Calculated properties

Calculations on a Ba7Ga4Sb9(100) slab (Pmmn, orthorhombic) (Ga termination above 2 Sb) with r2SCAN+rVV10 yield a WF of 3.79 eV.
Calculations on the (100) surface of half-Heusler MnPtSn (F-43m) (ending in MnSn over Pt) with DFT-r2SCAN yield a WF of 4.10 eV.
Calculations on an AgBiIn(001) slab (Immm, orthorhombic) (film thickness 11.7 Å) with HISS yield a WF of 4.37 eV.
Calculations on an Au2Sc2Sn(211) slab (P4/mbm, tetragonal) with DFT-r2SCAN yield a WF of 4.01 eV.
With DFT-r2SCAN, we obtain for an O4SnTc(100) slab (I4_1md, tetragonal) a WF of 5.88 eV.
With DFT-r2SCAN, we obtain for a P4Pd7Tb3(001) slab (C2/m, monoclinic) (Pd termination above Tb) a WF of 3.67 eV.
Calculations on the (101) surface of CaY5Ru4 (P4/mmm) (10.0 Å film) with DFT-PBEsol yield a WF of 3.35 eV.
With DFT-PBEsol, we obtain for a (11-20) surface slab of OV (thickness ≈ 9 Å) (remark: doubtful) a WF of 3.60 eV.
With DFT-r2SCAN, we obtain for a HfMnSi(100) slab (Pnma, orthorhombic) (a half-occupied layer of Hf termination above Mn) a WF of 3.48 eV.
With DFT-r2SCAN, we obtain for a Nb3O(10-10) slab (R-3c, rhombohedral) a WF of 3.55 eV.
With DFT-r2SCAN, we obtain for a Fe3Pt(210) slab (Pm-3n, cubic) a WF of 4.50 eV.
Calculations on the (110) surface of PbYb2S4 (Pnma) (ending in half a plane of S over YbS, YbS, Pb2S2, YbS, YbS and 2 S) with r2SCAN+rVV10 yield a WF of 4.34 eV.
Calculations on the (11-24) surface of TaMo3N6 (P63/mcm) with DFT-r2SCAN yield a WF of 4.94 eV.
Calculations on a CrMg5Rh6(101) slab (Immm, orthorhombic) (2 Rh termination above 2 Mg, 2 Rh and MgCr) with DFT-r2SCAN yield a WF of 4.17 eV.
Calculations on the (100) surface of Er5Mg24 (I-43m) (ending in 2 Mg over Er) with DFT-r2SCAN yield a WF of 3.06 eV.
Calculations on the (10-13) surface of Sc3Al (P63/mmc) with DFT-r2SCAN yield a WF of 3.48 eV.
With DFT-r2SCAN, we obtain for a Ca2Rh3Sb(0001) slab (R-3m, rhombohedral) a WF of 3.03 eV.
With DFT-r2SCAN, we obtain for a N2Ru(101) slab (Pnnm, orthorhombic) (N termination above Ru) a WF of 3.90 eV.
With DFT-PBEsol, we obtain for a Pt3Rh2(110) slab (I4/mmm, tetragonal) (film thickness 5.8 Å) a WF of 5.52 eV.
Calculations on a Hf2NZr(100) slab (Pnna, orthorhombic) (film thickness 11.1 Å) with DFT-r2SCAN yield a WF of 3.24 eV.
With DFT-r2SCAN, we obtain for a Fe3Ni13(111) slab (Im-3m, cubic) a WF of 4.96 eV.
With DFT-r2SCAN, we obtain for a Ni3RhSi4(110) slab (P2_1/m, monoclinic) (NSP calculation) a WF of 4.68 eV.
Calculations on the (0001) surface of Hf7C6O2 (P-3m1) with DFT-r2SCAN yield a WF of 5.21 eV.
With DFT-r2SCAN, we obtain for a Hf5NSi3(0001) slab (P6_3/mcm, hexagonal) (N (out of Hf2N) termination above Hf3Si3) a WF of 4.40 eV.
Calculations on a HfPTi(11-20) slab (P-62m, hexagonal) (2 Ti termination above 3 P) with DFT-r2SCAN yield a WF of 2.94 eV.
Calculations on a free-standing 2D crystal of Mo3NbS4Se4 (Cm, monoclinic) (1 ML) with DFT (LDA) yield a WF of 5.83 eV.
Calculations on a MnRu2Sn(100) slab (Fm-3m, cubic) (MnSn termination above 2 Ru) with DFT-r2SCAN yield a WF of 3.59 eV.
Calculations on an AgLa2Mg4Pt(010) slab (Amm2, orthorhombic) (film thickness 6.6 Å) with DFT-r2SCAN yield a WF of 3.17 eV.
With DFT-r2SCAN, we obtain for the (110) surface of Co5Ge3 (Cmmm) (ending in Co over Ge) a WF of 4.46 eV.
Calculations on a Pd4Sn(121) slab (I4/m, tetragonal) with DFT-r2SCAN yield a WF of 4.87 eV.
Calculations on the (110) surface of Ti3WIr2 (Cmmm) (ending in half a plane of Ir over Ti and Ir) with DFT-r2SCAN yield a WF of 3.97 eV.
With DFT-r2SCAN, we obtain for the (111) surface of Sr8Al7 (P213) (ending in 3 Sr over 3 Al and 3 Sr) a WF of 2.89 eV.